Calculated properties

crystal, symmetry, functional, result
TaN, P-62m, DFT (r2SCAN), unit cell volume 68.15 Å³; number of formula units Z 3; volume per atom 11.36 Å³
Al2SeS, P-6m2, PBE+D4, unit cell volume 183.2 Å³; number of formula units Z 2
Sn3HfS4Se4, P3m1, SCAN+rVV10, unit cell volume (Z = 1) 296.7 Å³
Ga2Mg5La, Immm, SevenNet-0 (machine-learned potential), unit cell volume (16 atoms) 373.4 Å³
bcc tantalum, -, DFT (r2SCAN), unit cell volume (2 atoms) 36.10 Å³
Ru4Ca2Sr2SiGe3, I4mm, DFT (r2SCAN), unit cell volume 522.6 Å³; number of formula units Z 2
WZrTe4, P-6m2, r²SCAN+rVV10, unit cell volume 169.4 Å³; number of atoms in the cell 6
LiSnGaF6, P312, mBEEF, unit cell volume 119.4 Å³; number of formula units Z 1
4H-silver, -, GFN1-xTB (tight binding), unit cell volume (4 atoms) 75.68 Å³
Ca4BiTe2Br, I4/mmm, DFT (r2SCAN), unit cell volume (16 atoms) 516.9 Å³; volume per atom 32.31 Å³
GaMgPO, Pca21, DFT (r2SCAN), unit cell volume 255.4 Å³; number of atoms in the cell 16
zinc oxide, Cm, DFT (PBEsol), unit cell volume (Z = 8) 189.6 Å³; volume per atom 11.85 Å³